Within HSE06+SOC, holes in the valence band of Ge₂Ta₂O₇ (Cmc2₁) is found to have a S (600 K, doping 1e+18 cm⁻³) of 678 uV/K, a S (600 K, doping 1e+19 cm⁻³) of 480 uV/K, a S (600 K, doping 1e+20 cm⁻³) of 284 uV/K and a S (600 K, doping 1e+21 cm⁻³) of 124 uV/K. ordered Mo₀.₇₅W₀.₂₅O₃ (P1) ((001) biaxial strain, ε = +3%) was studied in GGA-PBEsol, where its static dielectric constant equals 49.7. Ti₅Si₄ (P4₁2₁2) was studied in r²SCAN, harmonic, where its highest r2SCAN phonon frequency equals 469 cm-1, its softest cell-doubling zone-boundary phonon in r2SCAN (imaginary frequencies given as negative) equals 61 cm-1, its ratio of the frequencies just above and just below the lowest phonon gap in r2SCAN (1 for a gapless spectrum) equals 1.04 and its volumetric heat capacity at 298 K in the harmonic approximation (r2SCAN) equals 2.334 MJ/(m³·K). Within r²SCAN, Fe₄Pd₅ (I4/mmm) is found to have a mean atomic volume of 13.9 Å³/atom. NbMo₂Cu (Ama2) was studied in GGA-PBEsol (remark: doubtful), where its ρ(300 K) equals 131.6 uOhm cm. Within r²SCAN, ordered V₃Ge₀.₅Si₀.₅ (Pm3̄) is found to have a modulus of elasticity in shear of 84.4 GPa, a modulus of elasticity of 222 GPa, a Poisson's coefficient ν of 0.32, a crystal density of 6.48 g/cm³, a modulus of hydrostatic compression of 201 GPa and a universal elastic anisotropy index of 0.13. Within r²SCAN+rVV10, the (110) facet of Cs₂HgTe (Fm3̄m) is found to have a surface formation energy of 0.27 J m-2. Mg₂ScSbO₆ (R3) was studied in r²SCAN, where its powder d_eff equals 2.28 pm/V, its max. d_SHG (all polarizations parallel) equals 4.22 pm/V and its Miller's ratio equals 0.119 pm/V. Sc₄GaGeN₂ (P6̄m2) was studied in r²SCAN, where its electronic DOS at the Fermi energy equals 0.42 per eV per atom. Within HSE, Mn₃Fe₃Pt₂Ni₂ (P4mm) (pressure: 1.5 GPa) is found to have an average DOS within approximately ±0.2 eV of the Fermi level of 0.309 states/eV per atom, an electron spin polarization in an energy window around EF of -29.36 % and a largest atomic spin magnetic moment of 4.073 μ_B. Within r²SCAN, AcRuAsH (P4/nmm) is found to have an ε2 at 0.5 eV excluding the intraband (Drude) term of 27, an ε2 at 0.75 eV excluding the intraband (Drude) term of 4.2, an ε2 at 1 eV excluding the intraband (Drude) term of 6.2, an ε2 at 1.25 eV excluding the intraband (Drude) term of 9.5, an ε2 at 1.5 eV excluding the intraband (Drude) term of 8.6 and an ε2 at 2 eV excluding the intraband (Drude) term of 14. Within PBEsol+DMFT, MnAg₃ (Pm3̄m) (remark: not the ground state) is found to have a maximum long-time d-shell magnetic moment in the paramagnetic phase of 3.891 μ_B and a largest equal-time local magnetic moment of any d shell of 3.944 μ_B. Within r²SCAN, perovskite YGaO3 (Pnma) is found to have a mean on-site force constant Φii of Y of 231 N/m, a mean on-site force constant Φii of Ga of 276 N/m and a mean on-site force constant Φii of O of 195 N/m. Within r²SCAN+rVV10, Sr₅Au₂N₂ (C2/m) is found to have a second-order elastic constant C11 of 61.1 GPa, a second-order elastic constant C12 of 32.2 GPa, a second-order elastic constant C13 of 16.6 GPa, a second-order elastic constant C22 of 43.7 GPa, a second-order elastic constant C23 of 29.8 GPa and a second-order elastic constant C33 of 48.2 GPa. Within PBE0, LuScO₃ (P6₃cm) is found to have a magnetic moment per atom of 0.00 μB/atom. Co on Cd's site in Ca9CdO10 (C2/m) was studied in r²SCAN with HSE06 band edges (remark: further charges may be stable), where its number of unpaired electrons per defect of charge +2 equals 3, its number of unpaired electrons per defect of charge +1 equals 4, its number of unpaired electrons per defect of charge 0 equals 3 and its number of unpaired electrons per defect of charge -1 equals 2. C₆H₈CdN₁₀S₂ (P2₁/c) was studied in r²SCAN+rVV10, where its number of electrons in occupied 1s states per H atom equals 0.6, its mean energy of the filled hydrogen 1s states measured from the valence band edge equals -7.28 eV, its number of electrons in occupied 3p states per S atom equals 4.3 and its mean energy of the filled sulfur 3p states measured from the valence band edge equals -1.91 eV. The V_Si–Ge_Si center in 4H-SiC was studied in HSE (remark: Ge_Si–v_Si(0) can rearrange into a lower defect; Ge_Si–v_Si can rearrange into a lower defect), where its (0/-) acceptor level above the valence band equals 1.31 eV and its (0/-) acceptor level below the conduction band equals 1.83 eV. monolayer PbI2 on Cu3Au(111) was studied in r²SCAN+rVV10 with HSE06 band edges (remark: this method failed a lab check: a barrier's change between two contacts, against spectra), where its p-type barrier height equals 2.604 eV. Within r²SCAN, Ba₃In₂Sn₉ (Immm) is found to have an electronic DOS at the Fermi energy of 0.37 per eV per atom. Within r²SCAN+rVV10, C₁₀H₁₀Cl₂O₃ (P2₁) is found to have an average Bader volume per C atom of 9.0 Å³, an average Bader volume per H atom of 5.1 Å³, an average Bader volume per O atom of 16.4 Å³ and an average Bader volume per Cl atom of 28.3 Å³. Within PBEsol+DMFT, Rh₂Fe₃ (I4/mmm) is found to have a maximum long-time d-shell magnetic moment in the paramagnetic phase of 2.745 μ_B and a largest equal-time local magnetic moment of any d shell of 2.925 μ_B. Within r²SCAN+rVV10, SrReCl₆ (R3̄) is found to have an E_above_hull of 22 meV atom⁻¹, an E_coh of 3.86 eV atom⁻¹, a crystal density of 3.85 g/cm³ and a formation enthalpy with spin-orbit coupling of -1.629 eV atom⁻¹. Zr₃VRu₄ (P4/mmm) was studied in r²SCAN (remark: metallic, and in good metals electrons carry most of the heat), where its bulk modulus divided by modulus of rigidity equals 2.36, its compressional wave velocity equals 5.83 km/s, its S-wave velocity VS equals 3.03 km/s, its average sound speed v_avg equals 3.39 km/s, its characteristic Debye temperature Θ equals 398 K and its minimum lattice thermal conductivity equals 1.0 W/mK.